Calculated properties

Tb2GeB2O8 (Pbcn) by r2SCAN meta-GGA => isochoric heat capacity (50 K) 30 J/(mol K), isochoric heat capacity (100 K) 78 J/(mol K), isochoric heat capacity (200 K) 153 J/(mol K), isochoric heat capacity (298 K) 207 J/(mol K), isochoric heat capacity (600 K) 281 J/(mol K), isochoric heat capacity (1000 K) 307 J/(mol K)
YAuAs2 (Cmce) by r2SCAN meta-GGA => energy above hull 101 meV/atom, cohesive energy 4.15 eV/atom, states at Fermi level 0.15 per eV per atom, unenhanced Sommerfeld coefficient 1.40 mJ/(mol K²), density 8.80 g/cm³, formation energy with spin-orbit coupling -0.828 eV/atom
ThWB4 (Cmmm) by r2SCAN meta-GGA => energy above hull 0.0 meV/atom, cohesive energy 7.00 eV/atom, states at Fermi level 0.33 per eV per atom, unenhanced Sommerfeld coefficient 4.68 mJ/(mol K²), density 11.18 g/cm³, formation energy with spin-orbit coupling -0.549 eV/atom [observed: density = 11.25 g/cm³ (X-ray density, X-ray diffraction)]
Rb11Ag3O5 (R3m) by a learned potential, harmonic, on a structure that the potential relaxed and DFT didn't => ratio of the lowest phonon gap's upper edge to its lower (1 if there is no gap) by a learned potential 1, zero-point energy by a learned potential 21.9 meV per atom, vibrational entropy at 298 K by a learned potential 840 J/(mol K)